Simulation summary

Calculations on ordered Ti2Ru3BiSb0.5As0.5 (space group Cm, no. 8) (-2% (001) biaxial strain) with PET-MAD-S 1.6 (machine-learned potential) yield a volume of 17 Å³/atom.
With r²SCAN, we obtain for AgZn4Al5 (space group C2/m) a volume of 16 Å³/atom.